Computed values

crystal	symmetry	system	functional	remark	result
orthorhombic Li4SnS4	-	-	r²SCAN	-	one-dimensional r.m.s. amplitude of vibration of lithium atoms at 0 K 0.104 Å; one-dimensional r.m.s. amplitude of vibration of tin atoms at 0 K 0.040 Å; one-dimensional r.m.s. amplitude of vibration of sulfur atoms at 0 K 0.057 Å
Si2GeSn	Fmm2	(110) surface, 13.0 Å film, hydrogen-capped	optB86b-vdW	-	surface ionization energy 4.55 eV
La2YSn2	P4/mbm, #127	-	r²SCAN	-	Curie temperature (Tc) 45 K; mean-field critical temperature 54 K; Curie–Weiss temperature 52 K; width of the magnon spectrum 202 meV
YSi4B18C	C2/m	-	r²SCAN	-	average Bader volume of Y 13.4 Å^3; average Bader volume of Si 13.0 Å^3; average Bader volume of B 8.7 Å^3; average Bader volume of C 12.5 Å^3
ordered CrSe0.5S1.5	P3m1, #156	-	r2SCAN+rVV10 shifted to the HSE06 gap	-	long-wavelength index of refraction 4.29; ε_inf 18.4; optical constant n at 589 nm 4.28; optical anisotropy Δn in the long-wavelength limit 1.715; birefringence Δn at 589 nm 1.515; direct absorption onset at α = 1 μm⁻¹ 0.73 eV
TmPdAs	Pnma, #62	n-type carriers	r2SCAN + SOC	The undoped crystal's own electrons and holes change the coefficient by 10 μV/K or more up to 10¹⁹ per cm³ at 300 K, up to 10²⁰ at 600 K and up to 10²⁰ at 900 K, and the second set's often at heavier doping and lower temperature too. Those values hang on the gap, and on giving electrons and holes the same relaxation time. r2SCAN usually makes a gap too narrow. In the DFT code and without spin-orbit coupling, HSE06 gives these bands no gap	thermopower at 600 K for a doping level of 1e+18 cm⁻³ -11 uV/K; thermopower at 600 K for a doping level of 1e+19 cm⁻³ -30 uV/K; thermopower at 600 K for a doping level of 1e+20 cm⁻³ -138 uV/K; thermopower at 600 K for a doping level of 1e+21 cm⁻³ -89 uV/K
diamond cubic Si	-	Te_Si–C_Si	r²SCAN	-	(+/0) CTL above the VBM 0.28 eV
HfCd	P4/nmm	-	PBEsol	-	Θ_D (elastic) 225.2 K
Sr2Mg2P3	C2/m, #12	-	r2SCAN+rVV10	-	bulk modulus K 56 GPa
Mo	Im-3m	Pd migration by the vacancy mechanism, bcc, on Mo's site, paired with a vacancy of Mo	r²SCAN	-	3D migration barrier 1.47 eV; highest transition state energy for dopant hopping 0.83 eV; activation energy for diffusion (E_a) 4.02 eV; energy of vacancy formation 3.07 eV; solute-vacancy binding energy (positive = attractive) 0.51 eV
SrMg2Pt4Ge4	I-42m, #121	-	r²SCAN	-	DOS at the Fermi level 0.32 per eV per atom
Pt2Cu	-	thin (001)-oriented layer, thickness ≈ 11 Å	r²SCAN	-	WF 5.74 eV